Nb₂CH [P3m1, trigonal] by GGA-PBEsol -> square-wire resistivity ρ (w = 8 nm, T = 300 K) 23.8 uOhm cm